Crystal, Space group, Case, Theory, Result, lab value
orthorhombic CdBeSeTe, "Pmm2, No. 25", -, r2SCAN, cell volume per atom 25.5 Å^3/atom, -
Mg2PdO4, Cmmm, -, r2SCAN, energy above the hull (EAH) 0.0 meV per atom; cohesive energy per atom 4.65 eV/atom; mass density 4.80 g/cm^3, -
rhombohedral Pt₈PdCa₂Sr, "R3̄m, No. 166", -, r2SCAN, density of states at the Fermi energy 0.59 per eV per atom, -
orthorhombic Al₂GaAgLa, "Imm2, No. 44", -, r2SCAN, density of states at the Fermi energy 0.27 per eV per atom, -
rhombohedral ScFrS₂, "R3̄m, No. 166", -, r²SCAN+rVV10, effective mass of electrons 0.52 m_e, -
monoclinic LiTlSe₂O₈, "C2/m, No. 12", -, HSE06, calculated bandgap energy 3.17 eV, -
hexagonal La₂O₃, -, aluminum incorporated on the lanthanum sublattice paired with germanium incorporated on the lanthanum sublattice, r2SCAN, (-/+) transition level above the valence band 2.32 eV; (3-/-) transition level above the valence band 3.78 eV, -
Rb₂Fe(SO₄)₂·6H₂O Tutton salt, -, -, r²SCAN+U, energy above the hull (EAH) 0.0 meV per atom; mass density 2.54 g/cm^3, density 2.516 g/cm³